| Compound | Space group | System | Method | Remark | Result |
|---|---|---|---|---|---|
| monoclinic NaCaMn2H2P3O12 | C2/c, no. 15 | at T = 600 K | r2SCAN+U | - | median free path (heat carriers) 8.1 nm; median speed (heat carriers) 3.2 km/s; median lifetime (heat carriers) 2.2 ps |
| tetragonal Mg2SiGeAs4 | I-4, no. 82 | - | evGW0@r2SCAN | - | calculated band gap 1.80 eV |
| monoclinic CdZn2Te3 (cadmium zinc telluride) | Cc, no. 9 | Te(Zn), 4a position with (x, y, z) = (0.0, 0.42, 0.0) | r2SCAN+rVV10 with HSE06 band edges | - | zero phonon line (hole capture at charge -1) 1.33 eV; relaxation energy (hole capture at charge -1) 0.61 eV; emission peak if radiative (hole capture at charge -1) 0.71 eV; emission width at 300 K (hole capture at charge -1) 0.42 eV |
| monoclinic Al3InN2As2 | Cm, no. 8 | - | HSE06 hybrid DFT | doubtful: it includes the strain energy of another functional's geometry | formation energy -0.47 eV per atom |
| PtCu4 | I4/m | (001) surface, 3.7 Å film | r2SCAN+SOC | - | surface energy 1.80 J/m² |
| monoclinic Fr4RhO4 (francium rhodium oxide) | C2/m, no. 12 | - | r2SCAN+rVV10 | - | Neel temperature 22 K; mean field temperature 33 K; Curie Weiss temperature -32 K; magnon bandwidth 6.6 meV; fastest magnon speed 4.3 km/s; slowest magnon speed 2.3 km/s |
| Mg5RhAu6 | Immm | - | r2SCAN meta-GGA | - | shear modulus 25.1 GPa; Young's modulus 69.9 GPa; Poisson ratio 0.39; density 11.5 g/cm³; hydrostatic bulk modulus 107 GPa; universal anisotropy index 12 |
| tetragonal intermetallic TiCo4Al3 | I4/mmm, no. 139 | - | r2SCAN meta-GGA | - | quadrupole coupling size (Co) 19.8 MHz; highest NQR line (Co) 4.24 MHz |